We ran AMSET (on r2SCAN's bands) on MgHgS2 in Pmn21 (light: 450, lifetime: 1, gap: G0W0, bands: semilocal) and found that its mobility of electrons in the cell is 97.0 cm²/(V s) and its mobility of holes in the cell is 11.9 cm²/(V s).